At the r2SCAN+rVV10 level, InAlSn3N4 in Pc shows a cell volume per atom of 15.7 A^3/atom.
At the DFT-r2SCAN level, Nb$_{2}$W$_{2}$AlC$_{3}$(10$\bar{1}$2) surface in P6$_{3}$/mmc shows a WF of 3.93 eV.
At the MACE-MPA-0 (machine-learned potential) level, a nanosheet of Nb$_{3}$S$_{4}$ in P$\bar{3}$m1 (1-layer) (remark: doubtful: it includes the strain energy of another functional's geometry) shows a heat of formation of -1.05 eV per atom.
According to r2SCAN+rVV10, Sc4NIBr4 in C2/m has a reflectance at 450 nm of 23 %, a reflectance at 550 nm of 27 %, a reflectance at 633 nm of 34 % and a reflectance at 650 nm of 33 %.
At the r2SCAN+U shifted to the HSE06 gap level, Na$_{3}$V(CO$_{3}$)(PO$_{4}$) in P2$_{1}$/m shows a long-wavelength limit of the optical refractive index n$_{∞}$ of 1.60, an ion-clamped dielectric constant of 2.55, a real part of the complex refractive index at 589 nm of 1.61, a Δn (long-wavelength limit) of 0.083, a refractive-index anisotropy at 589 nm of 0.089 and an Abbe's number of 54.
According to r2SCAN with spin–orbit coupling, electrons in BaZnCr2O8 in R-3 (remark: The electrons are so heavy that they may hop rather than move in bands, which the calculation assumes) has a peak relaxation-time-normalized power factor at 300 K of 12 ×10¹⁰ W/(m K² s), a peak relaxation-time-normalized power factor at 600 K of 14 ×10¹⁰ W/(m K² s) and a peak relaxation-time-normalized power factor at 900 K of 12 ×10¹⁰ W/(m K² s).
According to r2SCAN+rVV10, C$_{4}$H$_{6}$N$_{4}$O$_{3}$S$_{2}$ in P$\bar{1}$ has a C 2p orbital occupancy per atom of 2.5, a barycentre of the filled part of the C 2p band referenced to the valence band edge E$_{v}$ of -5.01 eV, a H 1s orbital occupancy per atom of 0.6, a barycentre of the filled part of the H 1s band referenced to the valence band edge E$_{v}$ of -5.92 eV, an O 2p orbital occupancy per atom of 4.7 and a barycentre of the filled part of the O 2p band referenced to the valence band edge E$_{v}$ of -3.15 eV.
At the r2SCAN+U level, BiV$_{2}$O$_{5}$ in P2$_{1}$/c shows a cell volume per atom of 12.1 A^3/atom.